DFT results

V5Si (space group Cmmm, orthorhombic)
functional: r²SCAN
shear modulus: 71.4 GPa
Young's modulus: 190 GPa
Poisson ratio: 0.33
density: 6.00 g/cm³
hydrostatic bulk modulus: 183 GPa
universal anisotropy index: 0.38

Fm-3m Cs2TeCl6(100) on P21/c TaON(100)
functional: r2SCAN+rVV10
work of separation: 0.283 J/m²
shortest distance across: 2.80 Å
interface dipole: -2.62 eV

CaO (space group P63/mmc, hexagonal)
functional: HSE
calculated band gap: 5.44 eV
lab value: CaO (rocksalt, Fm-3m): band gap = 6.9 eV

NdTeF (space group P4/nmm, tetragonal)
functional: HSE
remark: 4f levels left out
calculated band gap: 1.14 eV

InCeBaBr6 (space group P-31c, trigonal)
functional: r2SCAN+U
energy above hull: 63 meV/atom
density: 3.87 g/cm³

Pt2MgSc3 (space group P4/mmm, tetragonal)
functional: r²SCAN
electrons per atom (filled shells, Sc 3d): 1.9
band centre from the Fermi level (filled shells, Sc 3d): -2.34 eV
electrons per atom (filled shells, Pt 5d): 9.0
band centre from the Fermi level (filled shells, Pt 5d): -3.85 eV

MoTiY2O8 (space group I-4, tetragonal), mobile holes (h⁺)
functional: r2SCAN with spin–orbit coupling
highest power factor over relaxation time (300 K): 21 ×10¹⁰ W/(m K² s)
highest power factor over relaxation time (600 K): 30 ×10¹⁰ W/(m K² s)
highest power factor over relaxation time (900 K): 29 ×10¹⁰ W/(m K² s)

NbSr2N3 (space group C2/c, monoclinic), H in an interstitial position
functional: r2SCAN with HSE06 band edges
transition level above valence band (+1/-1): 2.26 eV
transition level below conduction band (+1/-1): 1.10 eV

φ-In2Ag (space group I4/mcm, tetragonal)
functional: LAK
density of states within about 0.4 eV of the Fermi level: 0.373 states/eV per atom

C16H12O5Zn (space group P2/c, monoclinic)
functional: HSE
calculated band gap: 2.66 eV

CsCuMnSe3 (space group P21/m)
functional: r2SCAN+rVV10
nearest neighbours (Cu–Se): 2.42 Å
nearest neighbours (Mn–Se): 2.51 Å
nearest neighbours (Cs–Se): 3.56 Å

ZrCuSiAs-type MnLaAsO (space group P4/nmm, tetragonal), absolute temperature 600 K
functional: r²SCAN
cubic forces at classical thermal displacements percent of harmonic: 24
four phonon percent of heat carrying phonons scattering: 11
tunnelling percent of conductivity: 3

Pt2Mn(001) (space group I4/mmm, tetragonal)
functional: r²SCAN
work function: 5.22 eV

VMgRbCl6 (space group C2, monoclinic)
functional: r2SCAN+U+rVV10
formation energy: -1.90 eV per atom

PuAgCs2Br6 (space group C2/m, monoclinic)
functional: r2SCAN+U
energy above hull: 0.0 meV/atom
density: 4.94 g/cm³

GdHBr2 (space group P63/mmc, hexagonal)
functional: r2SCAN+rVV10
magnetic moment: 0.00 μB per atom